Computed values

## SrCaZnN2 [I4mm, #107]
DFT-r2SCAN results
bulk elastic modulus: 79 GPa